crystal & symmetry & system & method & remark & result \\
\hline
K2 O12 Si1 Te3 & R$\bar{3}$m, no. 166 & - & DFT (r2SCAN) & - & energy above the convex hull 0.0 meV atom⁻¹; cohesion energy 4.21 eV/atom; calculated density 4.75 g/cm3; ΔH$_f$ (incl. SOC) -1.574 eV/atom \\
Hf3 La1 & Cmmm, no. 65 & - & DFT (PBEsol) & - & enthalpy of formation 0.25 eV/atom \\
AgGaSiS4 & I-4 & S vacancy & r²SCAN with HSE06 band edges & - & spectral width of the emission at T = 300 K (h⁺ capture, initial q = -1) 0.34 eV \\
Nb6 Pt1 Ta1 & Amm2, no. 38 & - & DFT (r2SCAN) & - & theoretical band-gap energy (incl. SOC) 0.00 eV \\
Cu2 Pt1 Sn8 & C2/m, no. 12 & - & DFT (r2SCAN) & - & ε$_1$ at 633 nm -14; ε$_2$ at 633 nm 29 \\
Bi1 Dy1 Se4 Tl2 & P2/m, no. 10 & - & r²SCAN+rVV10 & 4f levels left out & energy above the convex hull 3 meV atom⁻¹; calculated density 7.84 g/cm3; ΔH$_f$ (incl. SOC) -0.992 eV/atom \\
SrCuBi & P63/mmc & holes & r²SCAN with spin–orbit coupling & The undoped crystal's own electrons and holes change the coefficient by 10 μV/K or more up to 10¹⁹ per cm³ at 300 K, up to 10²⁰ at 600 K and up to 10²⁰ at 900 K, and the second set's often at heavier doping and lower temperature too. Those values, of which some even have their sign reversed, hang on the overlap, and on giving electrons and holes the same relaxation time. r2SCAN can close a real gap & Seebeck coefficient at 600 K and a carrier concentration of 1e+18 cm⁻³ -22 uV/K; Seebeck coefficient at 600 K and a carrier concentration of 1e+19 cm⁻³ -14 uV/K; Seebeck coefficient at 600 K and a carrier concentration of 1e+20 cm⁻³ 43 uV/K \\
La5InGe2 & I4/mcm & - & DFT (r2SCAN) & - & calculated density 6.22 g/cm3 \\
Ge1 Pt1 Si1 Sn1 Sr1 & P4mm, no. 99 & superlattice period 2 + 2 & DFT (r2SCAN) & - & V/N 21.7 Å^3/atom \\
W$_3$Sc gate on zirconia & - & - & DFT (r2SCAN) & a learned potential made the glass & separated-electrode WF 3.398 eV; work of adhesion W$_{ad}$ for rigid separation 4.076 J m-2 \\
Cu1 Pb1 S3 Sc1 & Cmcm, no. 63 & - & DFT (r2SCAN) & - & V/N 20.0 Å^3/atom \\
Cu2ZnSnTe2Se2 & Fmm2 & - & r²SCAN+rVV10 & - & compression modulus 60 GPa \\
Ba1 Co1 Mn1 O5 Y1 & Cm, no. 8 & - & r²SCAN+U & - & electric field gradient V$_{zz}$ at Co -9.11 ×10²¹ V/m²; EFG asymmetry parameter η at the Co site 0.30; abs(C$_Q$) for Co 92.5 MHz; maximum cobalt nuclear quadrupole resonance (NQR) frequency 19.6 MHz; electric field gradient V$_{zz}$ at Mn -2.16 ×10²¹ V/m²; EFG asymmetry parameter η at the Mn site 0.07 \\
α′-gallium sesquisulfide & Cc, no. 9 & H in an interstitial position (H$_{i}$) & r²SCAN with HSE06 band edges & - & (+1/−1) thermodynamic transition level above the valence band edge 2.04 eV; (+1/−1) thermodynamic transition level below the conduction band edge 0.91 eV \\
Mn1 Ti4 & I4/m, no. 87 & - & DFT (r2SCAN) & - & compression modulus 131 GPa \\
CaLa2Sc & R-3m & - & DFT (r2SCAN) & - & average QTAIM charge of Ca 0.86 e; average QTAIM charge of La -0.41 e; average QTAIM charge of Sc -0.04 e \\
F8 Li2 Pu1 & C2/m, no. 12 & - & DFT (r2SCAN) & - & 300 K effective density of valence-band states N$_V$ 2.5e+20 cm⁻³; spacing between the uppermost valence band and the next one of like spin 0.08 eV; energy separation between the spin-up and spin-down valence-band maxima 0.60 eV \\
Cr1 Fe1 Ga1 Ru1 & F$\bar{4}$3m, no. 216 & - & SevenNet-0 (machine-learned potential) & - & enthalpy of formation -0.16 eV/atom \\
Co1 O9 Sr3 Ti2 & P$\bar{3}$m1, no. 164 & - & hybrid DFT (HSE06) & - & maximum absolute local magnetic moment on Co (atomic-sphere integration) 0.99 μ_B \\
Co1 Rh3 & Imm2, no. 44 & - & DFT (r2SCAN) & - & Co local moment 2.27 μ_B \\
In1 Sb1 Sn1 & F$\bar{4}$3m, no. 216 & - & HISS+SOC & - & frequency of the lowest Γ-point optical mode (negative values denote imaginary frequencies) 71.90 cm⁻¹ \\
Sr6Al7O16F & I-42d & La on Sr's site, site 8c at 0 0 0.3, in the growth that favours it most & r²SCAN with HSE06 band edges & further charges may be stable & charge-state +1 formation energy (E$_F$ at the VB maximum) -3.99 eV \\
rhodium(001) deposited on vanadium monoboride (101) (CrB type) & - & - & r²SCAN+rVV10 & this method failed its lab check & interfacial work of separation 5.28 J m-2; effective work of adhesion min(W$_{sep}$, 2γ_metal) 5.28 J m-2; equilibrium contact angle 44 deg \\
C$_6$H$_{22}$Cl$_4$N$_2$Sn & P$\bar{1}$, no. 2 & - & r²SCAN+rVV10 & - & electric field gradient V$_{zz}$ at N 2.07 ×10²¹ V/m²; EFG asymmetry parameter η at the N site 0.95; abs(C$_Q$) for N 1.02 MHz; maximum nitrogen nuclear quadrupole resonance (NQR) frequency 1.01 MHz; electric field gradient V$_{zz}$ at Sn -54.8 ×10²¹ V/m²; EFG asymmetry parameter η at the Sn site 0.03 \\